{"formula": "AgAl2La", "sg": "R-3m", "xc": "r2SCAN meta-GGA", "minimum silver–aluminum bond distance d_min [angstrom]": 2.72, "minimum lanthanum–silver bond distance d_min [angstrom]": 3.29, "minimum lanthanum–aluminum bond distance d_min [angstrom]": 3.30}
{"formula": "LaAgGa", "sg": "Pmma", "xc": "r2SCAN meta-GGA", "smallest gallium–gallium separation d_min [angstrom]": 2.52, "minimum silver–gallium bond distance d_min [angstrom]": 2.65, "minimum lanthanum–gallium bond distance d_min [angstrom]": 3.27}
{"formula": "MgCoMn3O8", "sg": "R-3m", "xc": "r2SCAN+U", "minimum manganese–oxygen bond distance d_min [angstrom]": 1.90, "minimum cobalt–oxygen bond distance d_min [angstrom]": 2.08, "minimum magnesium–oxygen bond distance d_min [angstrom]": 2.10}
{"formula": "SrFe2AsN", "sg": "Cmcm", "xc": "r2SCAN meta-GGA", "minimum iron–nitrogen bond distance d_min [angstrom]": 1.84, "minimum iron–arsenic bond distance d_min [angstrom]": 2.51, "minimum strontium–nitrogen bond distance d_min [angstrom]": 2.69}